{"formula": "orthorhombic intermetallic HfTaCo5Ni", "sg": "Immm", "xc": "DFT-r2SCAN", "total spin moment [μB/formula unit]": 3.64}
{"formula": "orthorhombic intermetallic FeMnLiNi", "sg": "Pmmm", "xc": "PW91", "remark": "another spin order may be lower", "total spin moment [μB/formula unit]": 6.99}
{"formula": "NaScTe2", "sg": "R-3m", "xc": "r²SCAN+rVV10", "total spin moment [μB/formula unit]": 0.00}
{"formula": "rhombohedral Mg5SeS4", "sg": "R-3m", "xc": "DFT-r2SCAN", "total spin moment [μB/formula unit]": 0.00}
{"formula": "trigonal intermetallic Mg7Ag2", "sg": "P-3m1", "xc": "DFT-r2SCAN", "total spin moment [μB/formula unit]": 0.00}
{"formula": "orthorhombic scandium indium nitride Sc2In4N", "sg": "Amm2", "xc": "DFT-r2SCAN", "total spin moment [μB/formula unit]": 0.00}
{"formula": "USeAs", "sg": "P4/nmm", "xc": "AM05", "total spin moment [μB/formula unit]": 2.22}
{"formula": "rhombohedral potassium erbium telluride KErTe2", "sg": "R-3m", "xc": "DFT-r2SCAN", "remark": "doubtful: the cell isn't fully relaxed; other calculations of this phase find no net moment", "total spin moment [μB/formula unit]": 2.99}
{"formula": "trigonal calcium palladium zinc phosphide Ca3Pd2Zn2P4", "sg": "P-3m1", "xc": "DFT-r2SCAN", "total spin moment [μB/formula unit]": 0.00}
{"formula": "tetragonal intermetallic Mn6RhPt", "sg": "P4/mmm", "xc": "DFT-r2SCAN", "total spin moment [μB/formula unit]": 7.13}
{"formula": "MnFeO2(OH)2", "sg": "P1", "xc": "r²SCAN+U+rVV10", "remark": "the magnetic order is undecided", "total spin moment [μB/formula unit]": 0.00}
{"formula": "monoclinic Ge5Sb2Te5", "sg": "Cm", "xc": "r²SCAN+D4", "total spin moment [μB/formula unit]": 0.00}
{"formula": "cubic iron platinum (FePt)", "sg": "Pm-3m", "xc": "vdW-DF-cx", "remark": "not the ground state", "total spin moment [μB/formula unit]": 3.40}
{"formula": "FePd5Pt6", "sg": "Cmmm", "xc": "DFT-r2SCAN", "total spin moment [μB/formula unit]": 7.19}
{"formula": "rhombohedral intermetallic Ba2Au", "sg": "R-3m", "xc": "DFT-r2SCAN", "total spin moment [μB/formula unit]": 0.00}
{"formula": "rocksalt scandium monoarsenide", "sg": "Fm-3m", "xc": "DFT-PBE", "total spin moment [μB/formula unit]": 0.00}
{"formula": "tetragonal actinium chromium aluminum oxide Ac2CrAlO6", "sg": "P4/mmm", "xc": "AM05", "remark": "not the ground state", "total spin moment [μB/formula unit]": 3.0}
{"formula": "YTaIr2Sb2", "sg": "I-42d", "xc": "DFT-r2SCAN", "total spin moment [μB/formula unit]": 0.00}
{"formula": "monoclinic NaCaPr6Ni16In16", "sg": "C2/m", "xc": "DFT-PBEsol", "remark": "4f moments left out", "total spin moment [μB/formula unit]": 0.00}
{"formula": "IrO2", "sg": "P42/mnm", "xc": "revPBE", "total spin moment [μB/formula unit]": 0.00}
{"formula": "CeTi2B6", "sg": "P6/mmm", "xc": "DFT-PBE", "total spin moment [μB/formula unit]": 0.00}
{"formula": "orthorhombic V2Pd2GeSi", "sg": "Pmc21", "xc": "AM05", "remark": "another spin order may be lower", "total spin moment [μB/formula unit]": 1.79}
{"formula": "Cs2NiCuAs2", "sg": "Pmc21", "xc": "DFT-r2SCAN", "remark": "the magnetic order is undecided", "total spin moment [μB/formula unit]": 0.00}
{"formula": "LiLu2Al", "sg": "Fm-3m", "xc": "DFT-r2SCAN", "total spin moment [μB/formula unit]": 0.00}